First-principles data

Formula  Symmetry  System  Functional  Remark  Result
Zr3GaC2  P63/mmc  dilute Ta solute  r2SCAN meta-GGA  it replaces Zr; with a chemical potential of -0.92 eV for the replaced atom  impurity solution energy relative to its pure element -0.63 eV
Cu2MnAl Heusler alloy  Fm-3m, no. 225  Ir as a dilute alloying solute  r2SCAN meta-GGA  it replaces Cu; with a chemical potential of -0.13 eV for the replaced atom  impurity solution energy relative to its pure element -1.18 eV
Yb3Pd  Pnma, no. 62  Mn as a dilute alloying solute  r2SCAN meta-GGA  it replaces Pd; with a chemical potential of -2.06 eV for the replaced atom  impurity solution energy relative to its pure element 0.38 eV
Co3NiSi8  Pm-3m  dilute Se solute  r2SCAN meta-GGA  it replaces Si; with a chemical potential of -0.3 eV for the replaced atom  impurity solution energy relative to its pure element 1.34 eV
rock-salt YAs  Fm-3m  dilute Cu solute  r2SCAN meta-GGA  it replaces As; with a chemical potential of -3.63 eV for the replaced atom  impurity solution energy relative to its pure element 0.26 eV
In3Te  Imma, no. 74  Mn as a dilute alloying solute  r2SCAN+rVV10  it replaces In; with a chemical potential of 0.0 eV for the replaced atom  impurity solution energy relative to its pure element 0.30 eV
WCo7  P-6m2, no. 187  Sn as a dilute alloying solute  r2SCAN meta-GGA  it replaces W; with a chemical potential of 0.0 eV for the replaced atom  impurity solution energy relative to its pure element 0.11 eV
W2C  Pbcn  dilute Zr solute on W's site  r2SCAN meta-GGA  with a chemical potential of 0.0 eV for the replaced atom  impurity solution energy relative to its pure element -1.31 eV
orthorhombic MnAl6  -  Cu as a dilute alloying solute  r2SCAN meta-GGA  it replaces Al; with a chemical potential of 0.0 eV for the replaced atom  impurity solution energy relative to its pure element -0.14 eV
SrRh2Ga2  Fddd, no. 70  Cr as a dilute alloying solute  r2SCAN meta-GGA  it replaces Ga; with a chemical potential of -1.39 eV for the replaced atom  impurity solution energy relative to its pure element 1.18 eV
Cr3Ge  Pm-3n, no. 223  P as a dilute alloying solute  r2SCAN meta-GGA  it replaces Ge; with a chemical potential of -0.03 eV for the replaced atom  impurity solution energy relative to its pure element -0.58 eV
distrontium rhodate  I4_1/acd, no. 142  Pd as a dilute alloying solute  r2SCAN meta-GGA  it replaces Rh; with a chemical potential of -1.2 eV for the replaced atom  impurity solution energy relative to its pure element -0.03 eV
copper  Fm-3m, no. 225  Ir as a dilute alloying solute  r2SCAN meta-GGA  it replaces Cu  impurity solution energy relative to its pure element 0.25 eV; dissolution energy at saturation 0.25 eV; volume change ΔV 3.7 Å³ per solute atom; strongest solute–vacancy binding energy among neighboring sites -0.12 eV
BaAu3Ge  P4/nmm, no. 129  Si as a dilute alloying solute  r2SCAN meta-GGA  it replaces Ge; with a chemical potential of -0.31 eV for the replaced atom  impurity solution energy relative to its pure element -0.49 eV
Ba4Rh3NbO12  R-3m, no. 166  Al as a dilute alloying solute  r2SCAN meta-GGA  it replaces Rh; with a chemical potential of -1.62 eV for the replaced atom  impurity solution energy relative to its pure element -7.05 eV
Sr2Bi2Ti2OF2  I4/mmm, no. 139  dilute B on the O site  r2SCAN meta-GGA  with a chemical potential of -5.67 eV for the replaced atom  impurity solution energy relative to its pure element 0.32 eV